First-principles data

## trigonal B2NP [No. 156], (0001) in-plane biaxial strain of -1.5%
PBEsol results
energy relative to the unstrained cell: 6.911 meV/atom
mean in-plane stress, positive in tension: -7.926 GPa

## monoclinic LiAlS2 [No. 10]
r2SCAN results
volume: 19.0 Å³/atom

## orthorhombic GaAlI2Cl2 [No. 42]
r²SCAN+D4 results
density: 3.34 g/cm³
energy above competing phases: 52 meV/atom

## Sr2BeO3 [Cmce]
r²SCAN, averaged at 300 K results
mean hole mass: 2.16 mₑ

## tetragonal KCuNiF6 [No. 129]
r2SCAN results
remark: the magnetic order is undecided
largest atomic moment: 1.38 μB
magnetisation: 0.00 T
size of the spin polarisation at Fermi level: 0.0 %

## tetragonal CoPd4 [No. 87]
r2SCAN results
density: 11.15 g/cm³
cohesive energy: 4.22 eV/atom

## quadruple perovskite LaCu3Mn4O12
PBEsol, quasi-harmonic to first order results
mean linear thermal expansion at 300 K by PBEsol: 9.6 10⁻⁶/K
mean linear thermal expansion from 300 to 1000 K by PBEsol: 11.6 10⁻⁶/K
mean Grüneisen parameter at 300 K by PBEsol: 1.63
thermal pressure coefficient at 300 K by PBEsol: 5.56 MPa/K

## ScTaS4 [P2]
r2SCAN results
density: 4.35 g/cm³

## cubic ordered Al0.75In0.25N [No. 221], P = 9 GPa
PBEsol+D3(BJ) results
remark: doubtful
hole mass (harmonic mean over directions): 0.388 m_e

## rhombohedral Li2Ti2CO2 [No. 166]
PBEsol, harmonic results
lowest optical phonon at Γ (negative if imaginary) by PBEsol: 236 cm⁻¹
highest phonon at Γ without the LO shift by PBEsol: 700 cm⁻¹
lowest phonon among the waves that double the cell (negative if imaginary) by PBEsol: 88 cm⁻¹
most imaginary phonon (negative, or 0 if there is none) by PBEsol: 0 cm⁻¹
top of the phonon spectrum by PBEsol: 702 cm⁻¹
mean phonon frequency by PBEsol: 428 cm⁻¹

## SrCAs2 [R-3m]
r2SCAN results
density: 3.041 g/cm³
mean distance to the nearest neighbour: 2.118 Å
lattice constant a: 5.050 Å
lattice constant c: 18.50 Å
mean distance from the As site to its first shell of neighbours: 1.755 Å

## Zr(SeO3)F2 [Pnma]
r2SCAN results
volume: 17.3 Å³/atom